Task: estimate the HSE06 result for Rb2RhH5 (P4/mmm).
Answer: computed band gap Eg 2.14 eV

Q: What does PBEsol give for tetragonal CdAs2 (cadmium diarsenide) (I4122) (-2.4% (001) biaxial strain) (remark: without LO-TO splitting)?
A: The highest Γ-point phonon frequency is 255 1/cm.

Task: estimate the r2SCAN+U result for Mn2OsVO6 (P1).
Answer: formation energy per atom -1.90 eV per atom

Task: estimate the r²SCAN result for rhombohedral LiMgHfH5 (R3m).
Answer: crystallographic density Dx 4.82 g/cm³, signed distance to the hull of all other phases (positive above) 55 meV/atom, crystal binding energy relative to isolated atoms 3.04 eV per atom and electronic DOS g(EF) 0.09 per eV per atom